Simulation summary

When Sc3SeS2 [Immm] is calculated with r²SCAN, the ε″ (interband, 0.5 eV) is 75, the ε″ (interband, 0.75 eV) is 25, the ε″ (interband, 1 eV) is 9.2, the ε″ (interband, 1.25 eV) is 5.3, the ε″ (interband, 1.5 eV) is 3.5 and the ε″ (interband, 2 eV) is 2.5.
We ran r²SCAN on Y3Pd2PtIn3 [P-62m, no. 189] and found that its L* is 76, its a* value is 0.00, its b* (CIELAB color) is 0.00 and its C* (CIELAB color) is 0.00.
We ran HSE on SbSiTe3 [P-31m, no. 162] and found that its magnetic moment per atom is 0.00 Bohr magnetons per atom.
When Au4Ag3CdIn [Cm, no. 8] is calculated with r²SCAN+rVV10 (remark: doubtful: it includes the strain energy of another functional's geometry), the mixing energy relative to Au4Ag3In2 and Au4Ag3Cd2 in the C2/m structure is 4.442 meV/atom.
We ran r²SCAN on HfTiNi [Cmcm, no. 63] and found that its Hf 5d PDOS at EF (states/eV/Hf atom) is 0.52, its Ti 3d PDOS at EF (states/eV/Ti atom) is 0.87 and its Ni 3d PDOS at EF (states/eV/Ni atom) is 0.44.
When PbSi3CGe3 [Amm2, no. 38] (biaxial ε∥ = +0.75%, (010) plane) is calculated with DFT-LDA, the electronic DOS in a window of about ±0.2 eV centered on the Fermi energy is 0.271 states/eV per atom, the strain energy per atom is 0.497 meV/atom and the mean in-plane stress σ∥ (positive = tensile) is 0.538 GPa.
We ran r²SCAN+rVV10 shifted to the HSE06 gap on C12H13NO4 [P-1] and found that its direct absorption edge (α = 1 μm⁻¹) is 3.47 eV, its calculated absorption threshold measured from the band-gap energy is 0.36 eV, its direct absorption edge (α = 10 μm⁻¹) is 3.49 eV, its coefficient of direct absorption for 589 nm light is 0.00 per μm and its ideal solar conversion efficiency of a 0.5 micron thick PV cell without phonon-assisted absorption is 1.2 %.
When Sr2YS3 [P-3m1] is calculated with r²SCAN, the ε″ (interband, 3 eV) is 0.34 and the ε″ (interband, 5 eV) is 3.8.
We ran r²SCAN+rVV10 on Y4SnS2 [Cmcm, no. 63] and found that its Y 4d PDOS at EF (states/eV/Y atom) is 1.03, its Sn 5s PDOS at EF (states/eV/Sn atom) is 0.007, its Sn 5p PDOS at EF (states/eV/Sn atom) is 0.23 and its S 3p PDOS at EF (states/eV/S atom) is 0.080.
We ran r²SCAN on HfPdGa [P-62c, no. 190] and found that its rms displacement of Hf along c at 298 K is 0.071 Å, its rms displacement of Hf perpendicular to c at 298 K is 0.075 Å, its rms displacement of Pd along c at 298 K is 0.099 Å, its rms displacement of Pd perpendicular to c at 298 K is 0.071 Å, its rms displacement of Ga along c at 298 K is 0.095 Å and its rms displacement of Ga perpendicular to c at 298 K is 0.086 Å.
When Y2Pd4GaGe3 [P-4m2] is calculated with r²SCAN, the C11 is 172 GPa, the C12 is 83.8 GPa, the C13 is 116 GPa, the C33 is 171 GPa, the C44 is 44.2 GPa and the C66 is 29.7 GPa.
When Pt5Pd [Cmmm, no. 65] is calculated with GGA-PBEsol, the min. optical phonon freq. at Γ (imag. as negative) is 106.2 cm-1.